DFT results

Al2Pd2La (No. 129) was studied in SevenNet-0 (machine-learned potential), where its volume of the unit cell equals 200.0 Å³ and its number of atoms in the cell equals 10.
CrTlSe2 (No. 160) was studied in r²SCAN, where its unit-cell volume (hexagonal axes) equals 283.2 Å³ and its number of atoms in the cell equals 12.
chalcopyrite SnMgP2 was studied in HSE06+D3, where its unit cell volume equals 383.4 Å³ and its number of formula units Z equals 4.
Ca2Ni3N2 (Cmce) was studied in r²SCAN, where its unit-cell volume (Z = 4) equals 432.6 Å³ and its volume per atom equals 15.45 Å³.
vanadium(III) oxide (V2O3) (No. 73) was studied in r2SCANh, where its volume of the unit cell (80 atoms) equals 822.4 Å³.
Within PET-MAD-S 1.6+D3(BJ) (machine-learned potential), CdAgKS2 (No. 13) is found to have a unit cell volume (10 atoms) of 255.1 Å³.
Au4Sc (No. 87) was studied in GGA-PBEsol, where its cell volume V (Z = 2) equals 172.2 Å³.
Within LDA, GeBr2 (P-3m1) is found to have a cell volume V (3 atoms) of 81.27 Å³.
Within PET-OMat-S (machine-learned potential), NiPtGeSi (No. 4) is found to have a cell volume (Z = 2) of 115.3 Å³ and a volume per atom of 14.42 Å³.
NbTi2CrN4 (No. 119) was studied in r²SCAN, where its cell volume equals 156.5 Å³ and its number of atoms in the cell equals 16.
lithium azide (LiN3) (No. 12) was studied in RPBE, where its volume of the conventional unit cell equals 99.44 Å³ and its number of formula units Z equals 2.
Within MACE-MPA-0 (machine-learned potential), NbTiPb2O6 (No. 38) (remark: doubtful: it relaxed to a cell whose proportions differ from the given one's by over 8%) is found to have a conventional cell volume (Z = 2) of 288.0 Å³ and a volume per atom of 14.40 Å³.
Within GFN1-xTB (tight binding), ZrSi5N8 (No. 82) is found to have a unit cell volume of 308.6 Å³, a number of atoms in the cell of 28 and a volume per atom of 11.02 Å³.
Within GGA-PBE, D022 vanadium trialuminide is found to have a conventional cell volume of 118.4 Å³, a number of atoms in the cell of 8 and a volume per atom of 14.80 Å³.
Within r2SCAN+rVV10, BiSnSe3 (No. 148) is found to have a unit cell volume (hexagonal axes) of 881.7 Å³ and a number of atoms in the cell of 30.
Within r²SCAN, HfRh3Ge2 (P63/mmc) is found to have a unit cell volume (Z = 2) of 181.7 Å³.
Within r²SCAN, FePdGe2 (P21/m) is found to have a volume of the unit cell (8 atoms) of 119.0 Å³.
CdNa2SiO4 (No. 25) was studied in GGA-PBEsol, where its conventional cell volume (8 atoms) equals 87.22 Å³.
Within SevenNet-l3i5 (machine-learned potential), Lu3ScTe3O4 (Amm2) is found to have a unit cell volume (Z = 2) of 421.4 Å³.
Within r2SCAN+rVV10, BiCs (No. 19) is found to have a cell volume V of 788.3 Å³, a number of atoms in the cell of 16 and a volume per atom of 49.27 Å³.
Within GGA-PBE, spinel zinc indate is found to have a unit cell volume (Z = 8) of 739.6 Å³.
Ag2Sr3Ba (No. 12) was studied in r²SCAN, where its volume of the conventional unit cell (24 atoms) equals 1016 Å³.
AgCuO2 (No. 98) was studied in N12, where its unit cell volume (Z = 4) equals 200.4 Å³ and its volume per atom equals 12.53 Å³.
NiCo3PdPt (No. 160) was studied in PET-OMat-S (machine-learned potential), where its unit cell volume (hexagonal axes, Z = 3) equals 225.6 Å³.